Mg₃ScS₄ (I4/mmm, No. 139) by DFT (r2SCAN) → theoretical band gap 0.0 eV
C₁₁H₂₀Cl₂GeN₂ (Cc, No. 9) by hybrid DFT (HSE06) → theoretical band gap 4.5 eV
VSnS₂Se₂ (P3̄m1, No. 164) by LDA (VWN) → theoretical band gap 0.0 eV
AgBS₂ (C2/c, No. 15) by hybrid DFT (HSE06) → theoretical band gap 2.4 eV